Compound & Space group & Theory & Valence-band separation Ev1 − Ev2 [eV] \\
\hline
Ac1 Cs3 Nb2 O8 & P-3m1, no. 164 & DFT-r2SCAN & 0.00 \\